Computed values

## 3R-Lu2CCl2
HSE06+D3 results
total magnetic moment per formula unit: 0.00 μB